Crystal	Space group	Case	Theory	Remark	Result
CaMg2(SO4)3	P63/m	holes	HSE06+SOC	The holes are so heavy that they may hop rather than move in bands, which the calculation assumes	300 K Seebeck coefficient when doped to 1e+18 carriers per cubic centimeter 800 uV/K; 300 K Seebeck coefficient when doped to 1e+19 carriers per cubic centimeter 601 uV/K; 300 K Seebeck coefficient when doped to 1e+20 carriers per cubic centimeter 403 uV/K; 300 K Seebeck coefficient when doped to 1e+21 carriers per cubic centimeter 205 uV/K
magnesium cadmium oxide (MgCd₃O₄)	No. 65	electrons as charge carriers	r²SCAN+SOC	The undoped crystal's own electrons and holes change the coefficient by 10 μV/K or more up to 10¹⁸ per cm³ at 600 K and up to 10¹⁹ at 900 K, and the second set's often at heavier doping and lower temperature too. Those values hang on the gap, and on giving electrons and holes the same relaxation time. r2SCAN usually makes a gap too narrow. HSE06 gives these bands a gap of 1.33 eV	300 K Seebeck coefficient when doped to 1e+18 carriers per cubic centimeter -285 uV/K; 300 K Seebeck coefficient when doped to 1e+19 carriers per cubic centimeter -114 uV/K; 300 K Seebeck coefficient when doped to 1e+20 carriers per cubic centimeter -30 uV/K
Li6AsS5I	Cc	holes	HSE06+SOC	-	300 K Seebeck coefficient when doped to 1e+18 carriers per cubic centimeter 576 uV/K; 300 K Seebeck coefficient when doped to 1e+19 carriers per cubic centimeter 380 uV/K; 300 K Seebeck coefficient when doped to 1e+20 carriers per cubic centimeter 201 uV/K
CuInTeS	No. 160	free holes	HSE06+SOC	-	300 K Seebeck coefficient when doped to 1e+18 carriers per cubic centimeter -23 uV/K; 300 K Seebeck coefficient when doped to 1e+19 carriers per cubic centimeter -24 uV/K; 300 K Seebeck coefficient when doped to 1e+20 carriers per cubic centimeter -25 uV/K; 300 K Seebeck coefficient when doped to 1e+21 carriers per cubic centimeter 27 uV/K
CdAlCl4	P-1	electrons	HSE06+SOC	-	300 K Seebeck coefficient when doped to 1e+18 carriers per cubic centimeter -456 uV/K; 300 K Seebeck coefficient when doped to 1e+19 carriers per cubic centimeter -262 uV/K; 300 K Seebeck coefficient when doped to 1e+20 carriers per cubic centimeter -100 uV/K; 300 K Seebeck coefficient when doped to 1e+21 carriers per cubic centimeter -21 uV/K
BaCa2BiAs	P4mm	electrons	r²SCAN+SOC	-	300 K Seebeck coefficient when doped to 1e+18 carriers per cubic centimeter -338 uV/K; 300 K Seebeck coefficient when doped to 1e+19 carriers per cubic centimeter -171 uV/K; 300 K Seebeck coefficient when doped to 1e+20 carriers per cubic centimeter -86 uV/K; 300 K Seebeck coefficient when doped to 1e+21 carriers per cubic centimeter -47 uV/K
wurtzite-stannite Cu₂HgGeS₄	No. 31	electrons as charge carriers	HSE06+SOC	-	300 K Seebeck coefficient when doped to 1e+18 carriers per cubic centimeter -257 uV/K; 300 K Seebeck coefficient when doped to 1e+19 carriers per cubic centimeter -97 uV/K; 300 K Seebeck coefficient when doped to 1e+20 carriers per cubic centimeter -27 uV/K
SrCaZnAsP	No. 36	electrons as charge carriers	HSE06+SOC	-	300 K Seebeck coefficient when doped to 1e+18 carriers per cubic centimeter -393 uV/K; 300 K Seebeck coefficient when doped to 1e+19 carriers per cubic centimeter -204 uV/K; 300 K Seebeck coefficient when doped to 1e+20 carriers per cubic centimeter -66 uV/K
SrAg6F8	R-3	holes	r²SCAN+SOC	The undoped crystal's own electrons and holes change the coefficient by 10 μV/K or more up to 10¹⁸ per cm³ at 600 K and up to 10¹⁹ at 900 K, and the second set's often at heavier doping and lower temperature too. Those values, of which some even have their sign reversed, hang on the gap, and on giving electrons and holes the same relaxation time. r2SCAN usually makes a gap too narrow. HSE06 gives these bands a gap of 2.39 eV; The holes are so heavy that they may hop rather than move in bands, which the calculation assumes	300 K Seebeck coefficient when doped to 1e+18 carriers per cubic centimeter 799 uV/K; 300 K Seebeck coefficient when doped to 1e+19 carriers per cubic centimeter 601 uV/K; 300 K Seebeck coefficient when doped to 1e+20 carriers per cubic centimeter 403 uV/K; 300 K Seebeck coefficient when doped to 1e+21 carriers per cubic centimeter 208 uV/K
sodium samarium bromide (Na₃SmBr₆)	No. 148	free holes	DFT-HSE06	-	300 K Seebeck coefficient when doped to 1e+18 carriers per cubic centimeter 740 uV/K; 300 K Seebeck coefficient when doped to 1e+19 carriers per cubic centimeter 542 uV/K; 300 K Seebeck coefficient when doped to 1e+20 carriers per cubic centimeter 344 uV/K; 300 K Seebeck coefficient when doped to 1e+21 carriers per cubic centimeter 151 uV/K
silver niobium oxide (AgNbO₃)	No. 221	electrons as charge carriers	HSE06+SOC	-	300 K Seebeck coefficient when doped to 1e+18 carriers per cubic centimeter -580 uV/K; 300 K Seebeck coefficient when doped to 1e+19 carriers per cubic centimeter -383 uV/K; 300 K Seebeck coefficient when doped to 1e+20 carriers per cubic centimeter -198 uV/K; 300 K Seebeck coefficient when doped to 1e+21 carriers per cubic centimeter -62 uV/K
AgPS	Pnma	holes	HSE06+SOC	-	300 K Seebeck coefficient when doped to 1e+18 carriers per cubic centimeter 421 uV/K; 300 K Seebeck coefficient when doped to 1e+19 carriers per cubic centimeter 230 uV/K; 300 K Seebeck coefficient when doped to 1e+20 carriers per cubic centimeter 82 uV/K; 300 K Seebeck coefficient when doped to 1e+21 carriers per cubic centimeter 27 uV/K
kalicinite (KHCO₃)	-	electrons as charge carriers	HSE06+SOC	-	300 K Seebeck coefficient when doped to 1e+18 carriers per cubic centimeter -474 uV/K; 300 K Seebeck coefficient when doped to 1e+19 carriers per cubic centimeter -280 uV/K; 300 K Seebeck coefficient when doped to 1e+20 carriers per cubic centimeter -114 uV/K
SbO2	Pnna	electrons	HSE06+SOC	-	300 K Seebeck coefficient when doped to 1e+18 carriers per cubic centimeter -523 uV/K; 300 K Seebeck coefficient when doped to 1e+19 carriers per cubic centimeter -326 uV/K; 300 K Seebeck coefficient when doped to 1e+20 carriers per cubic centimeter -142 uV/K; 300 K Seebeck coefficient when doped to 1e+21 carriers per cubic centimeter -32 uV/K
CuScAs2O7	C2	electrons	HSE06+SOC	-	300 K Seebeck coefficient when doped to 1e+18 carriers per cubic centimeter -393 uV/K; 300 K Seebeck coefficient when doped to 1e+19 carriers per cubic centimeter -204 uV/K; 300 K Seebeck coefficient when doped to 1e+20 carriers per cubic centimeter -64 uV/K
sulvanite-type Cu₃NbSe₄	-	free holes	HSE06+SOC	-	300 K Seebeck coefficient when doped to 1e+18 carriers per cubic centimeter 524 uV/K; 300 K Seebeck coefficient when doped to 1e+19 carriers per cubic centimeter 329 uV/K; 300 K Seebeck coefficient when doped to 1e+20 carriers per cubic centimeter 158 uV/K; 300 K Seebeck coefficient when doped to 1e+21 carriers per cubic centimeter 61 uV/K
thallium mercury tin selenide (Tl₂HgSnSe₄)	No. 121	electrons as charge carriers	HSE06+SOC	-	300 K Seebeck coefficient when doped to 1e+18 carriers per cubic centimeter -426 uV/K; 300 K Seebeck coefficient when doped to 1e+19 carriers per cubic centimeter -234 uV/K; 300 K Seebeck coefficient when doped to 1e+20 carriers per cubic centimeter -99 uV/K; 300 K Seebeck coefficient when doped to 1e+21 carriers per cubic centimeter -32 uV/K
MgZnSe2	R3m	electrons	HSE06+SOC	-	300 K Seebeck coefficient when doped to 1e+18 carriers per cubic centimeter -264 uV/K; 300 K Seebeck coefficient when doped to 1e+19 carriers per cubic centimeter -100 uV/K; 300 K Seebeck coefficient when doped to 1e+20 carriers per cubic centimeter -26 uV/K
lanthanum copper magnesium sulfide (LaCuMg₂S₄)	No. 63	free holes	HSE06+SOC	-	300 K Seebeck coefficient when doped to 1e+18 carriers per cubic centimeter 514 uV/K; 300 K Seebeck coefficient when doped to 1e+19 carriers per cubic centimeter 323 uV/K; 300 K Seebeck coefficient when doped to 1e+20 carriers per cubic centimeter 163 uV/K
CdO	P3m1	electrons	r²SCAN+SOC	The undoped crystal's own electrons and holes change the coefficient by 10 μV/K or more up to 10¹⁸ per cm³ at 300 K, up to 10¹⁸ at 600 K and up to 10¹⁹ at 900 K, and the second set's often at heavier doping and lower temperature too. Those values hang on the gap, and on giving electrons and holes the same relaxation time. r2SCAN usually makes a gap too narrow	300 K Seebeck coefficient when doped to 1e+18 carriers per cubic centimeter -132 uV/K; 300 K Seebeck coefficient when doped to 1e+19 carriers per cubic centimeter -58 uV/K